First-principles data

Within HSEsol, Mg$_2$CdTe$_3$ (space group Cc, No. 9) is found to have an electronic permittivity of 5.60, a lowest optical vibration at Γ of 34 cm⁻¹ and a highest vibration at Γ, with the longitudinal shift of 282 cm⁻¹.
Within r2SCAN and r2SCAN+rVV10, PbV$_2$O$_6$ (space group C2/m, No. 12) is found to have an electronic permittivity of 5.20, an ionic permittivity of 16.0, a refractive index of 2.28, a birefringence of 0.138, a reflectance below the gap of 0.152 and an electronic polarisability of 17.2 Å³ per formula unit.
Rb$_2$Cr$_2$O$_7$ (space group C2/c, No. 15) was studied in HSE06 hybrid DFT, where its electronic permittivity equals 2.70, its refractive index equals 1.64, its birefringence equals 0.079, its reflectance below the gap equals 0.059 and its electronic polarisability equals 16.9 Å³ per formula unit. Measurements on Rb2Cr2O7 (phase not stated) find a refractive index of 1.712 (at 589 nm, least principal value).
Within r2SCAN meta-GGA, LaAg2BiO2Se2 (space group P4mm) is found to have an electronic permittivity of 8.98, a refractive index of 3.00, a birefringence of 0.195, a reflectance below the gap of 0.250, an electronic polarisability of 27.2 Å³ per formula unit and a highest polar longitudinal frequency of 499 cm-1.
Within r2SCAN meta-GGA, Ti$_3$Pd$_4$Sb$_4$ (space group I$\bar{4}$2m, No. 121) is found to have an electronic permittivity of 20.2, an ionic permittivity of 3.80, a refractive index of 4.50, a birefringence of 0.044, a reflectance below the gap of 0.405 and an electronic polarisability of 48.0 Å³ per formula unit.
Bi$_6$HfO$_8$(PO$_4$)$_2$ (space group C2, No. 5) was studied in r2SCAN meta-GGA, where its electronic permittivity equals 4.63, its ionic permittivity equals 30.1, its refractive index equals 2.15, its birefringence equals 0.127, its reflectance below the gap equals 0.133 and its electronic polarisability equals 46.6 Å³ per formula unit.
Within r2SCAN+U and HSE06, CaMnB$_2$O$_5$ (space group P2$_1$/c, No. 14) is found to have an electronic permittivity of 2.96, an ionic permittivity of 6.21, a refractive index of 1.72, a birefringence of 0.048, a reflectance below the gap of 0.070 and an electronic polarisability of 9.23 Å³ per formula unit.
double perovskite NaLaMgWO$_6$ (space group C2/m, No. 12) was studied in r2SCAN meta-GGA (remark: has imaginary modes), where its electronic permittivity equals 4.10, its refractive index equals 2.02, its birefringence equals 0.096, its reflectance below the gap equals 0.115, its electronic polarisability equals 14.6 Å³ per formula unit and its highest polar longitudinal frequency equals 907 cm-1.